First-principles data

| Formula | Symmetry | Case | Method | Remark | Result |
|---|---|---|---|---|---|
| Lu2MoW | P4mm, no. 99 | (100) biaxial strain, ε = -2% | PBEsol | - | density of states within about 0.2 eV of the Fermi energy 0.816 states/eV per atom; mean magnitude of the group velocity on the Fermi surface 3.476 10⁵ m/s; total energy per atom referenced to zero strain 11.52 meV/atom; avg. in-plane stress (+ = tension) -4.366 GPa |
| Au6In3Sb2 (001) surface | P2_1/c, no. 14 | slab thickness = 9.8 Å | rev-vdW-DF2 | doubtful: the cells may differ in a second way, such as a distortion that only some of them made, so their differences needn't come from the stated change | density of states within about 0.2 eV of the Fermi energy 0.377 states/eV per atom |